DFT results

formula, symmetry, system, functional, result
Lu3AlO6, R-3, (12-32) surface, r2SCAN, surface energy 1.6 J m-2
Sr2GdTaO6, C2/m, -, r2SCAN, opposite-spin valence band edge below the VBM 0.26 eV; energy separation between the spin-up and spin-down conduction band minima 0.22 eV
Th6Si2PTe3, C2/m, -, r2SCAN+rVV10, Th 6d PDOS at E_F (states/eV/Th atom) 0.70; Th 5f PDOS at E_F (states/eV/Th atom) 0.30; Si 3p PDOS at E_F (states/eV/Si atom) 0.051; P 3p PDOS at E_F (states/eV/P atom) 0.029; Te 5s PDOS at E_F (states/eV/Te atom) 0.004; Te 5p PDOS at E_F (states/eV/Te atom) 0.060
Pu, P63/mmc, -, r2SCAN, real part of the relative permittivity at 633 nm -12; imaginary part of the relative permittivity at 633 nm 31